Computed values

According to r²SCAN, the Lu-Os-Pt compound Lu2OsPt (space group Fm-3m, no. 225) has a volume of 19.0 Å³/atom.